At the r2SCAN+rVV10 level, TiWO4 (space group C2/m) shows a shear modulus of 115 GPa and a Young's modulus of 298 GPa. At the r2SCAN level, K2SbCl3F2 (space group P212121) shows an electron mass (along c) of 1.5 m_e, an electron mass (along b) of 3.4 m_e and an electron mass (along a) of 13 m_e. At the r2SCAN level, AlLaCa2N (space group P4/mmm) shows a bulk modulus of 59 GPa. At the r2SCAN level, AlCa (space group Pmmn) shows an interband ε2 (3 eV) of 11 and an interband ε2 (5 eV) of 4.4. At the HSE06 + spin-orbit coupling level, NiW2B2 (space group Immm) shows a undoped conductivity over relaxation time (a, 300 K) of 48 ×10¹⁸ per Ω m s, a undoped conductivity over relaxation time (a, 600 K) of 63 ×10¹⁸ per Ω m s, a undoped conductivity over relaxation time (a, 900 K) of 80 ×10¹⁸ per Ω m s, a undoped conductivity over relaxation time (b, 300 K) of 41 ×10¹⁸ per Ω m s, a undoped conductivity over relaxation time (b, 600 K) of 57 ×10¹⁸ per Ω m s and a undoped conductivity over relaxation time (b, 900 K) of 77 ×10¹⁸ per Ω m s. At the r2SCAN+rVV10 level, the tetragonal CuInSe2 (103)/tetragonal AgAlSe2 (103) interface, coincidence cell 2 (remark: not checked against measurements) shows a valence offset (film less substrate) of 0.83 eV and a conduction offset (film less substrate) of -0.93 eV. At the r2SCAN level, TiCu2Zn (space group F-43m) shows an interband ε2 (0.5 eV) of 29, an interband ε2 (0.75 eV) of 28, an interband ε2 (1 eV) of 35, an interband ε2 (1.25 eV) of 28, an interband ε2 (1.5 eV) of 23 and an interband ε2 (2 eV) of 14. At the r2SCAN level, TiZrAs (space group I4/mmm) shows an electrons per atom (filled shells, Zr 4d) of 3.2, a band centre from the Fermi level (filled shells, Zr 4d) of -2.33 eV, an electrons per atom (filled shells, Ti 3d) of 3.0, a band centre from the Fermi level (filled shells, Ti 3d) of -1.45 eV, an electrons per atom (filled shells, As 4s) of 1.5 and a band centre from the Fermi level (filled shells, As 4s) of -12.10 eV. According to HSE06, a sulfur-for-arsenic substitution (next to 4 In) in GaIn6P4As3 (space group Cm) (1 out of 9) has a calculated widest gap near the Fermi level of 0.376 eV and a calculated gap between filled and empty levels of 0.000 eV. According to r2SCAN, Y2PtGa (space group P21/m) has a colour CIELAB (L*) of 79, a colour CIELAB (a*) of -3, a colour CIELAB (b*) of 13 and a colour CIELAB (C*) of 13. According to WC, the (11-20) facet of SrKSb (space group P63/mmc) (11.5 Å thick) has a surface electron affinity of 2.6 eV. At the r2SCAN+U level, Cr2Sc2O7 (space group C2/m) shows a distance to the next valence band of its spin of 0.00 eV. According to HSE06 + spin-orbit coupling, In4CdP4Se (space group R3m) has a undoped conductivity over relaxation time (900 K) of 0.0021 ×10¹⁸ per Ω m s. According to r2SCAN, HgMgSi2P4 (space group I-4) has a density of 4.01 g/cm³, an energy above competing phases of -5 meV/atom and a cohesive energy of 3.46 eV/atom. At the r2SCAN level, Ta2La4O11 (space group P42/n) shows an electron self-trapping energy of 1.04 eV, a depth of the self-trapped electron's level of 2.40 eV and a depth of the level of an electron self-trapped on Ta of 2.40 eV. According to r2SCAN, MgYb2Si2 (space group P4/mbm) has a unscreened plasma energy of free electrons of 2.25 eV, a least unscreened plasma energy over polarisations of 2.00 eV, a lowest plasmon of 14.73 eV, a sunlight absorbed by an opaque piece of 51 %, a daylight through a 10 nm film of 32 % and a width of hyperbolic range of 0.00 eV. According to r2SCAN+rVV10 shifted to the HSE06 gap, Cs3OAt (space group P63/mmc) has a refractive index at long wavelengths of 1.89, an electronic permittivity of 3.58, a refractive index at 589 nm of 1.97, a birefringence at long wavelengths of 0.026, a birefringence at 589 nm of 0.045 and an onset of direct absorption at 1 per μm of 2.73 eV. At the r2SCAN level, ScPdAgIn (space group F-43m) shows an elastic constant (C11) of 132 GPa, an elastic constant (C12) of 104 GPa and an elastic constant (C44) of 61.3 GPa. At the r2SCAN+rVV10 with HSE06 band edges level, P4/nmm BaHI(001) on Fd-3m Si(111) shows a valence offset (film less substrate) of -1.53 eV and a conduction offset (film less substrate) of 0.850 eV. According to r2SCAN, InAuCuY (space group F-43m) has a mean Bader charge (Y) of 1.69 e, a mean Bader charge (Cu) of -0.51 e, a mean Bader charge (Au) of -1.31 e and a mean Bader charge (In) of 0.14 e. According to r2SCAN, the (10-12) facet of Zr3C2N (space group P-3m1) (outermost layer Zr3C2N, subsurface Zr3C2N) has a surface energy of 1.6 J/m2. According to r2SCAN+rVV10, OsC6N4H8Cl4 (space group P-1) has a mean Bader charge (Os) of 1.64 e, a mean Bader charge (C) of 0.31 e, a mean Bader charge (N) of -0.82 e, a mean Bader charge (H) of 0.23 e and a mean Bader charge (Cl) of -0.52 e. According to r2SCAN, HgZnS2 (space group Pmn21) has an electron density of states mass of 0.13 m_e, an effective density of conduction states at 300 K of 1.2e+18 per cm³, a distance to the next conduction band of 1.08 eV, a hole mass of 0.58 m_e, a hole density of states mass of 0.91 m_e and an effective density of valence states at 300 K of 2.2e+19 per cm³. At the r2SCAN level, RhPtZnGa (space group Pmmm) shows a unscreened plasma energy of free electrons of 5.06 eV, a least unscreened plasma energy over polarisations of 4.14 eV, a lowest plasmon of 17.91 eV, a plasmonic quality −ε1/ε2 at 633 nm of 0.13, a sunlight absorbed by an opaque piece of 41 % and a daylight through a 10 nm film of 29 %. At the r2SCAN level, Ga3IrY4 (space group Pmm2) shows a colour CIELAB (L*) of 77, a colour CIELAB (a*) of -3, a colour CIELAB (b*) of 10 and a colour CIELAB (C*) of 10. At the r2SCAN+rVV10 with HSE06 band edges level, an interstitial hydrogen atom in In2BaSe4 (space group Fddd) (under the most favorable growth conditions for the defect) shows a formation energy with Fermi level at valence band top (charge +1) of 0.23 eV and a formation energy with Fermi level at valence band top (charge -1) of 3.56 eV. According to r2SCAN, Pt2FeCr (space group I-4m2) has a lowest optical phonon at the zone centre (negative if imaginary) of 127.5 cm⁻¹. According to r2SCAN, Sn2Cu2Mg2Ca (space group R-3m) has a field gradient Vzz (Ca) of -0.06 ×10²¹ V/m², a field gradient's asymmetry (Ca) of 0.00, a quadrupole coupling size (Ca) of 0.058 MHz, a highest NQR line (Ca) of 0.012 MHz, a field gradient Vzz (Mg) of 0.50 ×10²¹ V/m² and a field gradient's asymmetry (Mg) of 0.00. According to r2SCAN, PdEuP (space group P63/mmc) has a highest mode slope of 5.7 cm-1/GPa, a highest mode Gruneisen parameter of 1.57, a least Gruneisen parameter of modes from 50 cm-1 of -0.2 and a bulk modulus of 85 GPa. According to r2SCAN shifted to the HSE06 gap, HfRbCsO3 (space group Cmcm) has a refractive index at 589 nm (along a) of 1.75, a refractive index at 589 nm (along b) of 1.80 and a refractive index at 589 nm (along c) of 1.80. According to r2SCAN, Y4Zr3O12 (space group P1) has a mean electron effective mass of 2.50 m_e. According to SevenNet-l3i5 (machine-learned potential), CuAu2Ti (space group P4mm) has a volume of 16 Å³/atom.